First-principles data

Within r2SCAN, Ga₉Zr₂Mg [No. 123] is found to have a spectral width of the indefinite-permittivity range of 0.00 eV and an avg. Im ε_inter for λ from 800 to 2500 nm of 54.